When GdPt2Si [Pnma] is calculated with GGA-PBE, the conventional cell volume is 288.3 Å³ and the number of formula units Z is 4.

We ran TPSS on LaPdPb [P-6m2] and found that its conventional cell volume (3 atoms) is 76.76 Å³.

We ran r²SCAN on BaMgAl [P4/nmm] and found that its conventional cell volume (Z = 2) is 195.0 Å³.

When Bi2CeCu3 [P-3m1] is calculated with HSE, the conventional cell volume is 129.9 Å³ and the number of formula units Z is 1.